Simulation summary

Within rev-vdW-DF2, trigonal CuZnInO3 in P3m1 is found to have a cell volume of 68.80 Å³ and a number of formula units Z of 1.
rhombohedral Li4Ni3Zn3 in R-3m was studied in r2SCAN meta-GGA, where its cell volume (hexagonal axes) equals 365.4 Å³ and its number of formula units Z equals 3.
Na2O in Fm-3m was studied in r2SCAN+rVV10, where its cell volume equals 164.4 Å³ and its number of formula units Z equals 4.
Within rev-vdW-DF2, triclinic Sb2AsP9 in P1 is found to have a cell volume (Z = 1) of 242.6 Å³.
rhombohedral Pd3Ga4 in R-3m was studied in r2SCAN meta-GGA, where its cell volume (hexagonal axes) equals 330.8 Å³ and its number of atoms in the cell equals 21.
Within r2SCAN+SOC, AuCu2PSe4 in I-42m is found to have a cell volume (Z = 2) of 344.9 Å³.
Within r2SCAN-L, tetragonal InGa2AlAs4 in P-42m is found to have a cell volume (8 atoms) of 194.3 Å³ and a volume per atom of 24.29 Å³.
monoclinic W3TaNb2Pt6 in C2/m was studied in PET-OMat-S (machine-learned potential), where its cell volume equals 383.9 Å³, its number of atoms in the cell equals 24 and its volume per atom equals 16.00 Å³.
orthorhombic FeNi4 in Immm was studied in MEAM (force field), where its cell volume (10 atoms) equals 111.9 Å³.
orthorhombic AgAl3As2Te2 in Fmm2 was studied in r2SCAN meta-GGA, where its cell volume equals 848.6 Å³ and its number of atoms in the cell equals 32.
Within SevenNet-0 (machine-learned potential), trigonal Ga2Al2N3As in P3m1 is found to have a cell volume (8 atoms) of 107.4 Å³.
Within r2SCAN meta-GGA, tetragonal Ir2NbGa in P4/mmm is found to have a cell volume (4 atoms) of 59.24 Å³.